Calculated properties

According to r2SCAN meta-GGA, Ba₂Tl₃Sn (P3m1) has a ratio of the two largest principal plasma energies (smaller/larger) of 0.96, a solar absorptance αs (flat surface) of 49 %, a T_vis (daylight, 200 nm thick film) of 0.00 %, a plasmonic figure of merit −ε′/ε″ at 555 nm of 0.00, a R at 555 nm of 48 % and a polarised reflectance contrast ΔR at 555 nm of 10 points.

According to r2SCAN meta-GGA, MgScTi₆N₈ (Fm3̄m) has a ratio of the two largest principal plasma energies (smaller/larger) of 1, a solar absorptance αs (flat surface) of 40 %, a T_vis (daylight, 200 nm thick film) of 1 %, a plasmonic figure of merit −ε′/ε″ at 555 nm of 0.00, a R at 555 nm of 17 % and a polarised reflectance contrast ΔR at 555 nm of 0 points.

According to r2SCAN meta-GGA, MgAl₅ (Cmcm) has a ratio of the two largest principal plasma energies (smaller/larger) of 0.97, a solar absorptance αs (flat surface) of 8 %, a T_vis (daylight, 10 nm thick film) of 10 %, a plasmonic figure of merit −ε′/ε″ at 633 nm of 3.09, a R at 633 nm of 92 % and a polarised reflectance contrast ΔR at 633 nm of 1 points.

According to r2SCAN meta-GGA, Sr₂ZnAl (R3m) has a ratio of the two largest principal plasma energies (smaller/larger) of 0.94, a solar absorptance αs (flat surface) of 38 %, a T_vis (daylight, 10 nm thick film) of 52 %, a plasmonic figure of merit −ε′/ε″ at 633 nm of 1.02, a R at 633 nm of 65 % and a polarised reflectance contrast ΔR at 633 nm of 11 points.

According to r2SCAN meta-GGA, Ti₂N₂F (I4/mmm) has a ratio of the two largest principal plasma energies (smaller/larger) of 1, a solar absorptance αs (flat surface) of 63 %, a T_vis (daylight, 200 nm thick film) of 3 %, a plasmonic figure of merit −ε′/ε″ at 555 nm of 0.00, a R at 555 nm of 17 % and a polarised reflectance contrast ΔR at 555 nm of 10 points.